Computed values

Within DFT-r2SCAN, Ca2MgMoO6 (space group #12) is found to have a static dielectric constant of 31.

Within DFT-r2SCAN, Ge2MgNa4Se6 (space group #5) is found to have a static dielectric constant of 11.

Within r²SCAN+U and HSE06, Ag3CrF6 (space group #167) is found to have a static dielectric constant of 7.

OSeZr (space group #198) was studied in DFT-r2SCAN, where its static dielectric constant equals 19.

KRbS5 (space group #8) was studied in DFT-r2SCAN, where its static dielectric constant equals 6.

EuIr4In2Ge4 (space group I-42m) was studied in PBEsol+U, where its static dielectric constant equals 38.

AgF4Sr (space group #12) was studied in r²SCAN and HSE06, where its static dielectric constant equals 6.

Within GAM, BiBrSr4Te2 (space group #139) (remark: doubtful) is found to have a static dielectric constant of 16.

Within r²SCAN and r²SCAN+rVV10, BaCu2SiSe3S (space group P1) is found to have a static dielectric constant of 14.

Within r²SCAN and r²SCAN+rVV10, Ag2CdSe2SiTe2 (space group #42) is found to have a static dielectric constant of 11.

Within DFT-r2SCAN, holmium oxysulfide (space group #164) is found to have a static dielectric constant of 13.

AlAs2Ga3P2 (space group #25) (at 1.5 GPa) was studied in DFT-r2SCAN, where its static dielectric constant equals 11.

Within DFT-r2SCAN, Al2B3N5 (space group #119) (at 8 GPa) is found to have a static dielectric constant of 9.

Ba2GeS2Te2 (space group #11) was studied in r²SCAN and r²SCAN+rVV10, where its static dielectric constant equals 11.

As measured, Bi2WO6 (Pca21) has a static permittivity of 60 (russellite, 298 K). Within DFT-PBEsol, russellite bismuth tungstate is found to have a static dielectric constant of 40.

O6TaVZn (space group #1) was studied in DFT-PBEsol, where its static dielectric constant equals 11.

LaO6PbSb (space group #149) (at 5 GPa) was studied in DFT-PBEsol, where its static dielectric constant equals 15.

barium germanate (space group #148) (+1% biaxial strain in the (11-20) plane, other dimensions held) was studied in DFT-r2SCAN, where its static dielectric constant equals 15.

Within DFT-r2SCAN, stannite silver zinc tin sulfide is found to have a static dielectric constant of 10.

Within r²SCAN and HSE06, AlBa2O6Ru (space group #225) is found to have a static dielectric constant of 28.

TlTbSe2 (space group R-3m) was studied in r²SCAN and r²SCAN+rVV10, where its static dielectric constant equals 21.

BiO6SbSr2 (space group #12) was studied in DFT-PBEsol, where its static dielectric constant equals 31.

Within DFT-PBEsol, Zn2AsBr (space group I-42d) (remark: doubtful) is found to have a static dielectric constant of 14.

In experiments on GaP (zincblende, F-43m), the static permittivity is 11.1 (300 K). Within DFT-r2SCAN, gallium phosphide (space group #136) is found to have a static dielectric constant of 11.